Calculated properties

Q: What does r²SCAN give for orthorhombic La3Ir3Ga [Cmcm]?
A: The reflectance at 450 nm is 49 %, the reflectance at 550 nm is 49 %, the reflectance at 633 nm is 51 % and the reflectance at 650 nm is 52 %.

Q: What does r²SCAN give for orthorhombic BaCr2O4 [Imma] (remark: not the ground state)?
A: The max. atomic spin moment m_s is 2.870 Bohr magnetons.

Q: What does r2SCAN with spin–orbit coupling give for p-type conduction in rhombohedral ordered Ga0.5Al0.5O [R-3m] (remark: The undoped crystal's own electrons and holes change the coefficient by 10 μV/K or more up to 10¹⁹ per cm³ at 300 K, up to 10²⁰ at 600 K and up to 10²⁰ at 900 K, and the second set's often at heavier doping and lower temperature too. Those values hang on the overlap, and on giving electrons and holes the same relaxation time. r2SCAN can close a real gap. HSE06 gives these bands a gap of 0.08 eV)?
A: The thermopower at 900 K for a doping level of 1e+18 cm⁻³ is 34 μV/K, the thermopower at 900 K for a doping level of 1e+19 cm⁻³ is 38 μV/K and the thermopower at 900 K for a doping level of 1e+20 cm⁻³ is 61 μV/K.

Q: What does r²SCAN give for ScMgPt2Ga4 [Amm2]?
A: The interband ε_2 at 3 eV is 14 and the interband ε_2 at 5 eV is 7.9.